Computed values

r²SCAN+rVV10 with HSE06 band edges run on triclinic Tl2GeSe3 [P-1, #2], point defect Mn_{Ge}, in the growth environment that most promotes this defect finished: defect formation energy of the -1 charge state for E_F at the valence band edge = 1.35 eV, defect formation energy of the -2 charge state for E_F at the valence band edge = 2.06 eV